Within r2SCAN+rVV10, monoclinic Ba3PtBi3 [C2/m] is found to have an energy above the convex hull of 58 meV per atom, a cohesive energy per atom of 3.87 eV/atom, a density of states at the Fermi level of 0.38 per eV per atom, an unenhanced Sommerfeld coefficient γ of 6.16 mJ/(mol K²), a crystal density of 8.15 g/cm^3 and a spin-orbit-corrected formation energy per atom of -0.936 eV/atom.
orthorhombic Sr3Ag4Ge4 [Immm] was studied in r²SCAN, where its energy above the convex hull equals 49 meV per atom, its cohesive energy per atom equals 3.36 eV/atom, its density of states at the Fermi level equals 0.39 per eV per atom, its unenhanced Sommerfeld coefficient γ equals 10.1 mJ/(mol K²) and its crystal density equals 6.23 g/cm^3.
Within r²SCAN, tetragonal BaPt2Al2 [I4/mmm] is found to have an energy above the convex hull of 27 meV per atom, a cohesive energy per atom of 5.11 eV/atom, a density of states at the Fermi level of 0.41 per eV per atom, an unenhanced Sommerfeld coefficient γ of 4.80 mJ/(mol K²), a crystal density of 8.90 g/cm^3 and a spin-orbit-corrected formation energy per atom of -0.969 eV/atom.
monoclinic Y3Ag8 [C2/m] was studied in r²SCAN, where its energy above the convex hull equals 62 meV per atom, its cohesive energy per atom equals 3.42 eV/atom, its density of states at the Fermi level equals 0.52 per eV per atom, its unenhanced Sommerfeld coefficient γ equals 13.4 mJ/(mol K²) and its crystal density equals 8.35 g/cm^3.
Within r²SCAN, rhombohedral CaLa4Y3S8 [R-3m] is found to have an energy above the convex hull of 16 meV per atom, a cohesive energy per atom of 5.72 eV/atom, a density of states at the Fermi level of 0.52 per eV per atom, an unenhanced Sommerfeld coefficient γ of 19.5 mJ/(mol K²) and a crystal density of 4.96 g/cm^3.
Ir4Zn5Ga [C2/m] was studied in r²SCAN, where its energy above the convex hull equals 84 meV per atom, its cohesive energy per atom equals 4.13 eV/atom, its density of states at the Fermi level equals 0.23 per eV per atom, its unenhanced Sommerfeld coefficient γ equals 5.5 mJ/(mol K²), its crystal density equals 14.19 g/cm^3 and its spin-orbit-corrected formation energy per atom equals -0.238 eV/atom.
tetragonal Nb6FeRh [I4/mmm] was studied in r²SCAN, where its energy above the convex hull equals 86 meV per atom, its cohesive energy per atom equals 6.17 eV/atom, its density of states at the Fermi level equals 0.83 per eV per atom, its unenhanced Sommerfeld coefficient γ equals 15.60 mJ/(mol K²) and its crystal density equals 8.87 g/cm^3.
Within r²SCAN, tetragonal Fe19GaN5 [P4/m] is found to have an energy above the convex hull of 58 meV per atom, a cohesive energy per atom of 4.68 eV/atom, a density of states at the Fermi level of 0.53 per eV per atom, an unenhanced Sommerfeld coefficient γ of 31.0 mJ/(mol K²) and a crystal density of 7.29 g/cm^3.
Within r²SCAN, Mn2Al [I4/mmm] is found to have an energy above the convex hull of 38 meV per atom, a cohesive energy per atom of 3.54 eV/atom, a density of states at the Fermi level of 0.77 per eV per atom, an unenhanced Sommerfeld coefficient γ of 5.43 mJ/(mol K²) and a crystal density of 5.61 g/cm^3.
hexagonal TiTaCAs [P6_3mc] was studied in r²SCAN, where its energy above the convex hull equals 0.0 meV per atom, its cohesive energy per atom equals 6.68 eV/atom, its density of states at the Fermi level equals 0.20 per eV per atom, its unenhanced Sommerfeld coefficient γ equals 1.88 mJ/(mol K²), its crystal density equals 9.57 g/cm^3 and its spin-orbit-corrected formation energy per atom equals -0.901 eV/atom.
orthorhombic YZr2P3 [Immm] was studied in r²SCAN, where its energy above the convex hull equals 44 meV per atom, its cohesive energy per atom equals 5.89 eV/atom, its density of states at the Fermi level equals 0.34 per eV per atom, its unenhanced Sommerfeld coefficient γ equals 4.86 mJ/(mol K²) and its crystal density equals 5.11 g/cm^3.
tetragonal TiNb2Ga4 [I4/mmm] was studied in r²SCAN, where its energy above the convex hull equals 88 meV per atom, its cohesive energy per atom equals 4.49 eV/atom, its density of states at the Fermi level equals 0.22 per eV per atom, its unenhanced Sommerfeld coefficient γ equals 3.57 mJ/(mol K²) and its crystal density equals 7.31 g/cm^3.
Within r²SCAN, orthorhombic Ta3MnRu4 [Pmmm] is found to have an energy above the convex hull of 5 meV per atom, a cohesive energy per atom of 6.96 eV/atom, a density of states at the Fermi level of 0.40 per eV per atom, an unenhanced Sommerfeld coefficient γ of 7.52 mJ/(mol K²), a crystal density of 13.59 g/cm^3 and a spin-orbit-corrected formation energy per atom of -0.432 eV/atom.
Within r²SCAN, hexagonal ZrPtAl [P-62c] is found to have an energy above the convex hull of 0.0 meV per atom, a cohesive energy per atom of 6.13 eV/atom, a density of states at the Fermi level of 0.64 per eV per atom, an unenhanced Sommerfeld coefficient γ of 4.53 mJ/(mol K²), a crystal density of 9.78 g/cm^3 and a spin-orbit-corrected formation energy per atom of -1.143 eV/atom.
tetragonal Rh5Zn2GeB2 [P4/mbm] was studied in r²SCAN, where its energy above the convex hull equals 36 meV per atom, its cohesive energy per atom equals 5.12 eV/atom, its density of states at the Fermi level equals 0.21 per eV per atom, its unenhanced Sommerfeld coefficient γ equals 5.1 mJ/(mol K²) and its crystal density equals 9.94 g/cm^3.
monoclinic ZrMn12 [C2] was studied in r²SCAN, where its energy above the convex hull equals 52 meV per atom, its cohesive energy per atom equals 3.41 eV/atom, its density of states at the Fermi level equals 0.53 per eV per atom, its unenhanced Sommerfeld coefficient γ equals 16.1 mJ/(mol K²) and its crystal density equals 6.41 g/cm^3.